DFT results

crystal & symmetry & theory & remark & result \\
\hline
Sc4In5 & I4/mmm, #139 & r2SCAN & - & unit cell volume 413.6 Å³; number of atoms in the cell 18 \\
Zr3ReAl3Si2 & P-62m, #189 & BLYP & - & unit cell volume 163.4 Å³; number of formula units Z 1 \\
TaSiC2 & P3m1 & PBE & - & unit cell volume (Z = 3) 149.3 Å³ \\
B5PAs2Sb2 & Imm2 & BLYP & - & unit cell volume (20 atoms) 323.8 Å³ \\
Nb2P4O15 & P-1, #2 & r2SCAN & - & unit cell volume (42 atoms) 600.2 Å³ \\
AlIn3O6 & R3 & PBE & - & unit cell volume (hexagonal axes) 359.1 Å³; number of formula units Z 3 \\
RuSe2 & P21/m, #11 & r2SCAN+rVV10 & - & volume of the unit cell (Z = 2) 121.0 Å³ \\
YVO4 & I41/amd, #141 & r2SCAN+D3(BJ) & - & cell volume (Z = 4) 316.7 Å³ \\
Ti3MoCu2 & P4/mmm, #123 & r2SCAN+SOC & - & unit cell volume 88.84 Å³; number of atoms in the cell 6 \\
Ba3Zn & P4/mmm, #123 & PET-MAD-S 1.6 (machine-learned potential) & - & unit cell volume 190.7 Å³; number of atoms in the cell 4 \\
Be12Co & I4/mmm & PBEsol & - & unit cell volume 206.8 Å³; number of atoms in the cell 26; volume per atom 7.953 Å³ \\
dimorphite (As4S3) & - & RPBE & it relaxed far from the starting structure & conventional cell volume 1442 Å³; number of formula units Z 4 \\
CaIrCu & Imma & PET-OMAD-S (machine-learned potential) & - & conventional cell volume (12 atoms) 199.5 Å³ \\
Sc2WO6 & P-31m, #162 & r2SCAN & - & unit cell volume (9 atoms) 101.4 Å³ \\
CoNiB2 & Pmn21 & optB86b-vdW & - & unit cell volume 62.84 Å³; number of formula units Z 2; volume per atom 7.854 Å³ \\
Tb(SO4)(OH) & P21/c, #14 & r2SCAN & - & unit cell volume (Z = 8) 711.7 Å³ \\